Computed values

At the PBEsol+DMFT level, ZrFe₄Si₂ [P4₂/mnm, No. 136] shows a linear specific heat coefficient γ of 37.002 mJ/(mol K²).
According to PBEsol+DMFT, CaRu₃B₂ [P6/mmm, No. 191] has a linear specific heat coefficient γ of 19.926 mJ/(mol K²).
According to PBEsol+DMFT, NbNi₅ [P1̄, No. 2] has a linear specific heat coefficient γ of 13.464 mJ/(mol K²).
According to DFT-r2SCAN, AuIn2 with Sn on 4 of 14 In sites has a relative formation volume of 2.02 %, an enthalpy of formation of -0.2690 eV/atom and an energy above competing phases of 0.0029 eV/atom.
According to DFT-r2SCAN, Y₃Mg₃RhGa₂ [P6̄2m, No. 189] has a formation energy relative to the convex hull of 26 meV/atom, a cohesive energy (E_coh) of 3.76 eV/atom, an electronic density of states at the Fermi level N(EF) of 0.72 per eV per atom, an unenhanced Sommerfeld coefficient γ of 15.21 mJ/(mol K²) and a theoretical density of 4.88 g/cm3.
At the DFT-r2SCAN level, RbHg2ZnF8 [P-1] shows a formation energy relative to the convex hull of 73 meV/atom, a cohesive energy (E_coh) of 2.79 eV/atom, an electronic density of states at the Fermi level N(EF) of 0.25 per eV per atom, an unenhanced Sommerfeld coefficient γ of 7.1 mJ/(mol K²), a theoretical density of 6.00 g/cm3 and a formation energy with SOC of -1.939 eV/atom.
At the r2SCAN+rVV10 level, BiAlO₃ [R3̄, No. 148] shows a CV at 50 K of 16.0 J/(mol K), a CV at 100 K of 35.0 J/(mol K), a CV at 200 K of 69.0 J/(mol K), a CV at 298 K of 90.5 J/(mol K), a CV at 600 K of 114.0 J/(mol K) and a CV at 1000 K of 120.5 J/(mol K).
According to DFT-PBEsol, ordered Sn₀.₅Si₀.₅O₂ [C222₁, No. 20] has a mean electronic dielectric constant ε∞ of 2.819, a directionally averaged linear coefficient of thermal expansion (CTE) at 300 K of 22.32 ppm/K, a Gruneisen gamma at 300 K of 0.367, an isobaric heat capacity at 300 K of 51.84 J/(mol K), a S at 298.15 K of 61.77 J/(mol K) and a directionally averaged long-wavelength refractive index of 1.679.
At the DFT-r2SCAN level, Nb₃RhC [Cmcm, No. 63] shows a formation energy relative to the convex hull of 53 meV/atom, a cohesive energy (E_coh) of 6.95 eV/atom, an electronic density of states at the Fermi level N(EF) of 0.74 per eV per atom, an unenhanced Sommerfeld coefficient γ of 8.75 mJ/(mol K²) and a theoretical density of 8.77 g/cm3.
At the DFT-r2SCAN level, Sr₂Zn₁₅In₂ [R3̄m, No. 166] shows a formation energy relative to the convex hull of 86 meV/atom, a cohesive energy (E_coh) of 1.79 eV/atom, an electronic density of states at the Fermi level N(EF) of 0.22 per eV per atom, an unenhanced Sommerfeld coefficient γ of 9.7 mJ/(mol K²) and a theoretical density of 6.95 g/cm3.
At the DFT-PBEsol level, ScInTe₂ [R3̄m, No. 166] shows a lowest q = 0 optical phonon frequency ν_opt (minus sign if imaginary) of 60.26 1/cm, a directionally averaged linear coefficient of thermal expansion (CTE) at 300 K of 19.77 ppm/K, an in-plane (⊥ c) coefficient of linear thermal expansion at 300 K of 15.09 ppm/K, a linear thermal expansion coefficient parallel to the c axis at 300 K of 29.12 ppm/K, a Gruneisen gamma at 300 K of 1.607 and an isobaric heat capacity at 300 K of 100.36 J/(mol K).
At the r2SCAN+U, harmonic level, LiScGeO₄ [Pnma, No. 62] (element: Li) shows a r2SCAN+U top-to-bottom frequency ratio of the first phonon gap (1 if gapless) of 1.09, a zero-point vibrational energy (ZPVE) calculated with r2SCAN+U of 71.4 meV/atom, a phonon entropy at 298 K calculated with r²SCAN+U of 124.6 J/(mol K), a r2SCAN+U lithium phonon band center of 294 1/cm, a Li mean force constant ⟨F⟩ from r2SCAN+U of 41 N/m and an RMS displacement of Li along one axis at 0 K (r2SCAN+U) of 0.103 angstrom.
At the DFT-r2SCAN level, AgGaSn2 [P4/mmm] shows a formation energy relative to the convex hull of 190 meV/atom, a cohesive energy (E_coh) of 2.87 eV/atom, an electronic density of states at the Fermi level N(EF) of 0.36 per eV per atom, an unenhanced Sommerfeld coefficient γ of 3.36 mJ/(mol K²), a theoretical density of 7.72 g/cm3 and a formation energy with SOC of 0.189 eV/atom.
According to PBEsol+DMFT at 600 K, orthorhombic YNiO₃ perovskite has a magnetic-ion character at the poorer band edge in DMFT, set to 0 if gapless or if a wide band determines the gap of 0.00 % and an electronic heat capacity coefficient by DMFT of 13.5 mJ/(mol K²).
At the DFT-r2SCAN level, BaSrAl [Cmcm, No. 63] shows a formation energy relative to the convex hull of 57 meV/atom, a cohesive energy (E_coh) of 2.60 eV/atom, an electronic density of states at the Fermi level N(EF) of 0.94 per eV per atom, an unenhanced Sommerfeld coefficient γ of 6.66 mJ/(mol K²) and a theoretical density of 3.12 g/cm3.
According to PBEsol+DMFT at 600 K with a fixed double counting, Co2Ge [Pnma] has a magnetic-ion character at the poorer band edge in DMFT, set to 0 if gapless or if a wide band determines the gap of 0.00 % and an electronic heat capacity coefficient by DMFT of 20.4 mJ/(mol K²).
According to DFT-r2SCAN, Sr₂Ag₃GaAl₄ [P4̄m2, No. 115] has a formation energy relative to the convex hull of 52 meV/atom, a cohesive energy (E_coh) of 3.23 eV/atom, an electronic density of states at the Fermi level N(EF) of 0.43 per eV per atom, an unenhanced Sommerfeld coefficient γ of 10.2 mJ/(mol K²) and a theoretical density of 5.16 g/cm3.
At the DFT-r2SCAN level, La3AsO3 [C2/m] shows a phonon entropy Sph(50 K) of 23.8 J/(mol K), a phonon entropy Sph(100 K) of 72.8 J/(mol K), a phonon entropy Sph(200 K) of 155.4 J/(mol K), a phonon entropy Sph(298 K) of 214.2 J/(mol K), a phonon entropy Sph(600 K) of 329.0 J/(mol K) and a phonon entropy Sph(1000 K) of 417.2 J/(mol K).
According to r2SCAN+rVV10, K4PdPtAs2 [C2/m] has a formation energy relative to the convex hull of 0.0 meV/atom, a cohesive energy (E_coh) of 3.07 eV/atom, an electronic density of states at the Fermi level N(EF) of 0.29 per eV per atom, an unenhanced Sommerfeld coefficient γ of 5.44 mJ/(mol K²), a theoretical density of 4.69 g/cm3 and a formation energy with SOC of -0.513 eV/atom.
According to PBEsol+DMFT, Ti2CO [I41/amd] has a linear specific heat coefficient γ of 4.876 mJ/(mol K²).
According to DFT-r2SCAN, BaPbGeO4 [P212121] has a CV at 50 K of 43.4 J/(mol K), a CV at 100 K of 81.9 J/(mol K), a CV at 200 K of 121.8 J/(mol K), a CV at 298 K of 142.1 J/(mol K), a CV at 600 K of 163.8 J/(mol K) and a CV at 1000 K of 170.8 J/(mol K).
According to r2SCAN+rVV10, La₄Zn₃Sb₈ [I4̄2m, No. 121] has a formation energy relative to the convex hull of 0.0 meV/atom, a cohesive energy (E_coh) of 3.84 eV/atom, an electronic density of states at the Fermi level N(EF) of 0.21 per eV per atom, an unenhanced Sommerfeld coefficient γ of 7.3 mJ/(mol K²), a theoretical density of 7.00 g/cm3 and a formation energy with SOC of -0.890 eV/atom.
According to r2SCAN+U, LaCrO₃ [Pnma, No. 62] has a CV at 50 K of 14.0 J/(mol K), a CV at 100 K of 39.5 J/(mol K), a CV at 200 K of 78.0 J/(mol K), a CV at 298 K of 97.5 J/(mol K), a CV at 600 K of 116.5 J/(mol K) and a CV at 1000 K of 121.5 J/(mol K). Measurements on LaCrO3 (Pnma) find a heat capacity of 110.53 J/(mol K) (300 K).
According to DFT-r2SCAN, Ca₃Pt₇Si₂ [R3̄m, No. 166] has a formation energy relative to the convex hull of 16 meV/atom, a cohesive energy (E_coh) of 5.64 eV/atom, an electronic density of states at the Fermi level N(EF) of 0.33 per eV per atom, an unenhanced Sommerfeld coefficient γ of 9.4 mJ/(mol K²), a theoretical density of 11.87 g/cm3 and a formation energy with SOC of -0.996 eV/atom.